DFT results

At the PBE level, LuTaO4 (lutetium orthotantalate) (space group P2_1) shows a cell volume of 141.1 Å³, a number of atoms in the cell of 12 and a volume per atom of 11.76 Å³.
According to PBEsol, TiMoAuAl (space group Pmmm) has a conventional cell volume of 61.23 Å³, a number of atoms in the cell of 4 and a volume per atom of 15.31 Å³.
At the HSE06 level, BaAg2Te2 (space group P-3m1) shows a volume of the unit cell (5 atoms) of 157.9 Å³.
According to r2SCAN+U, Ba2LaCr2TaO8 (space group P4/mmm) has a cell volume V (14 atoms) of 191.5 Å³.
At the r²SCAN level, Zr2TaSi2 (space group P4/mbm) shows a unit-cell volume of 176.2 Å³ and a number of atoms in the cell of 10.
According to r²SCAN, V3Cr5 (space group P4/mmm) has a cell volume V (8 atoms) of 95.46 Å³.
At the HSE06 level, Sr2PtO4 (space group Cmmm) shows a unit cell volume of 232.9 Å³ and a number of formula units Z of 2.
According to LDA, K2LiLuCl6 (space group R-3m) has a unit cell volume (hexagonal axes) of 1444 Å³ and a number of atoms in the cell of 60.
According to LDA, Mg5Pd (space group P-62m) has a volume of the unit cell of 111.2 Å³, a number of formula units Z of 1 and a volume per atom of 18.53 Å³.
According to r²SCAN, Ti2Zn3Sn (space group Cmcm) has a conventional cell volume (24 atoms) of 387.1 Å³.
According to r2SCAN+rVV10, TaNbO2Br4I2 (space group Cm) has a volume of the unit cell (20 atoms) of 553.5 Å³ and a volume per atom of 27.68 Å³.
According to HSE06, Ag3Te6BrCl2 (space group P1) has a volume of the unit cell (Z = 1) of 362.8 Å³ and a volume per atom of 30.23 Å³.
According to PBEsol, CaYPd2 (space group P4/mmm) has a unit cell volume of 84.20 Å³ and a number of atoms in the cell of 4.
According to PET-OMAD-S (machine-learned potential), MgHfZnCd (space group Amm2) has a conventional cell volume of 300.3 Å³ and a number of formula units Z of 4.
According to r2SCAN+U, CaPrCrO4 (space group Cmc2_1) has a cell volume V (Z = 4) of 353.6 Å³ and a volume per atom of 12.63 Å³.
At the MACE-MPA-0 (machine-learned potential) level, Y2PtPd3 (space group R-3m) shows a volume of the unit cell (hexagonal axes) of 346.0 Å³, a number of atoms in the cell of 18 and a volume per atom of 19.22 Å³.
At the PET-OMat-S (machine-learned potential) level, InGa3Al2N6 (space group Cm) shows a unit cell volume (Z = 2) of 288.4 Å³.
At the optPBE-vdW level, La12PdAuIn4 (space group P-62m) shows a cell volume V (Z = 1) of 581.3 Å³ and a volume per atom of 32.29 Å³.
At the PBE level, ZrTi3O8 (space group C2/m) shows a unit cell volume of 269.6 Å³ and a number of formula units Z of 2.
According to r²SCAN, Sr2OTe (space group P4/nmm) has a unit cell volume of 219.0 Å³, a number of atoms in the cell of 8 and a volume per atom of 27.37 Å³.
According to PBEsol, Sr7Bi16TiO48 (space group P-31m) has a cell volume of 1110 Å³ and a number of formula units Z of 1.
At the r²SCAN level, Ti3InC2 (space group P6_3/mmc) shows a unit cell volume (Z = 2) of 160.6 Å³ and a volume per atom of 13.38 Å³.
According to rSCAN, NbMoCSi (space group P3m1) has a cell volume V of 53.00 Å³ and a number of formula units Z of 1.
At the PBEsol level, RbPt2Se3 (space group R-3m) shows a volume of the unit cell (hexagonal axes, 36 atoms) of 957.2 Å³ and a volume per atom of 26.59 Å³.
According to r²SCAN, Ga4Al6Sn (space group I4/mmm) has a unit cell volume (Z = 2) of 390.7 Å³ and a volume per atom of 17.76 Å³.
According to r²SCAN, Ru2CoNi2 (space group C2/m) (remark: doubtful) has a unit cell volume of 120.7 Å³ and a number of formula units Z of 2.
According to PET-OMAD-S (machine-learned potential), Hf3TiN4 (space group I4/mmm) has a cell volume V of 174.4 Å³ and a number of formula units Z of 2.
At the PET-OMAD-S+D3(BJ) (machine-learned potential) level, In6P3SbAs2 (space group P31m) shows a cell volume V (12 atoms) of 322.4 Å³.
According to HSE06, Li4MgO3 (space group P2/c) has a volume of the conventional unit cell (Z = 4) of 295.4 Å³.
According to PET-OMAD-S (machine-learned potential), ZnSnAs2 (zinc tin diarsenide) (space group Pmm2) has a cell volume V of 100.2 Å³, a number of atoms in the cell of 4 and a volume per atom of 25.04 Å³.
According to EAM (force field), FeCoNi (space group I4mm) has a unit cell volume of 67.23 Å³, a number of atoms in the cell of 6 and a volume per atom of 11.21 Å³.
At the PBEsol level, CuHg2GaTe4 (space group Cm) shows a conventional cell volume (16 atoms) of 486.0 Å³ and a volume per atom of 30.37 Å³.